Simulation summary

monoclinic Y₆CTe₃Se₂ in C2/m, no. 12; r²SCAN+rVV10; colour CIELAB (L*): 56; colour CIELAB (a*): -1; colour CIELAB (b*): -4; colour CIELAB (C*): 4